{"formula": "Hf2Al", "sg": "P63/mmc", "xc": "DFT (r2SCAN)", "atomic volume [A^3/atom]": 20}
{"formula": "CsAg2SnCl8", "sg": "P-1", "xc": "r2SCAN+rVV10", "atomic volume [A^3/atom]": 28}
{"formula": "rhombohedral YInSSe", "sg": "R3m", "xc": "DFT-PBEsol", "atomic volume [A^3/atom]": 26}
{"formula": "CdZn3S4", "sg": "P3m1", "xc": "DFT (r2SCAN)", "atomic volume [A^3/atom]": 21}
{"formula": "Li7Mn20O40", "sg": "P1", "xc": "r2SCAN+U", "atomic volume [A^3/atom]": 10}
{"formula": "cubic Cr2ZnGe", "sg": "Fm-3m", "xc": "DFT (r2SCAN)", "atomic volume [A^3/atom]": 15}
{"formula": "orthorhombic Ti3GeN", "sg": "Cmcm", "xc": "DFT (r2SCAN)", "atomic volume [A^3/atom]": 13}
{"formula": "monoclinic AlV3O9", "sg": "C2/c", "xc": "r2SCAN+U", "atomic volume [A^3/atom]": 15}
{"formula": "Zr3AlS", "sg": "Cmcm", "xc": "HSEsol", "atomic volume [A^3/atom]": 20}
{"formula": "rhombohedral Ru2O3 (diruthenium trioxide)", "sg": "R-3c", "xc": "hybrid DFT (HSE06)", "atomic volume [A^3/atom]": 10}
{"formula": "monoclinic Sc5Pb4", "sg": "C2/m", "xc": "r2SCAN+SOC", "atomic volume [A^3/atom]": 24}
{"formula": "rhombohedral Ti3Mo2", "sg": "R-3m", "case": "+2% biaxial strain parallel to (0001)", "xc": "hybrid DFT (HSE06)", "atomic volume [A^3/atom]": 17}
{"formula": "hexagonal TiIrGe", "sg": "P-6m2", "xc": "SevenNet-l3i5 (machine-learned potential)", "atomic volume [A^3/atom]": 15}
{"formula": "trigonal Al4Se3SCl4", "sg": "P3m1", "xc": "DFT (LDA)", "atomic volume [A^3/atom]": 24}
{"formula": "NaLiAg2HfS4", "sg": "P-42m", "xc": "PET-OMat-S (machine-learned potential)", "atomic volume [A^3/atom]": 25}
{"formula": "monoclinic InGa4PN3Sb", "sg": "Cm", "xc": "DFT (r2SCAN)", "atomic volume [A^3/atom]": 17}